| Crystal | Space group | System | Method | Result |
|---|---|---|---|---|
| BiFeO3 | P4mm | - | r2SCAN+U | electron effective mass in the ab plane 0.36 m₀; m_e* along c 0.44 m₀ |
| TiSnO4 | I41md | - | r2SCAN meta-GGA | high-frequency dielectric constant 5.36; ε_0 − ε_∞ 94.8; refr. index 2.32; double refraction 0.152; sub-bandgap reflectance 0.157; electronic polarizability volume 9.57 Å³ per formula unit |
| WVCeKO6 | Cm, no. 8 | - | r2SCAN+U | energy separation to the next valence band of the same spin 0.18 eV |
| WMn15O32 | Fmmm, no. 69 | - | r2SCAN+U | modulus of elasticity in shear 117 GPa; tensile modulus 301 GPa |
| IrNiFeMo | I-4m2, no. 119 | - | r2SCAN meta-GGA | μ_0M 0.60 T; DOS spin polarization at E_F -3 % |
| Cu2LiKBr4 | I222, no. 23 | uniaxial [010] strain of +1%, laterally clamped | HISS | lowest optical-branch frequency at the BZ center (negative for an imaginary mode) 31.05 1/cm |
| GaZn16Zr2 | R3m, no. 160 | - | r2SCAN meta-GGA | unscreened intraband plasma energy 3.89 eV; minimum principal-axis bare plasma energy ħω_p,min 3.76 eV; lowest plasmon excitation energy 13.49 eV; opaque-surface solar absorptance α_sol 41 %; visible light transmittance of a 10 nm film 16 %; spectral extent of optical hyperbolicity 0.00 eV |
| Al2Mg2S5 | P-3m1, no. 164 | - | r2SCAN+rVV10 | Mg-site V_zz -0.043 ×10²¹ V/m²; EFG asymmetry parameter η at the Mg site 0.00; Mg quadrupolar coupling magnitude 0.207 MHz; highest zero-field quadrupole resonance frequency of the Mg nuclei 0.062 MHz; Al-site V_zz -2.58 ×10²¹ V/m²; EFG asymmetry parameter η at the Al site 0.00 |
| In3BiSr2O8 | R3m, no. 160 | at 300 kelvin | r2SCAN meta-GGA | κ_L along a in a single 100 nm grain 2.9 W m-1 K-1; lattice thermal conductivity along the b axis within a single 100 nm grain 2.9 W m-1 K-1; κ_L ∥ c (within one 100 nm grain) 2.3 W m-1 K-1 |
| FeUO4 (iron monouranate) | Pca2_1, no. 29 | - | r2SCAN+U | net spin moment 0.0 μB per atom |
| MnTa (111) | Pm-3m, no. 221 | spin-restricted | GGA-PBEsol | γ_surf 3.7 J m⁻² |
| Tl3CuNb2Se12 | P21/c | on the r2SCAN+rVV10 structure | r2SCAN with spin-orbit coupling | calculated energy band gap 1.1 eV |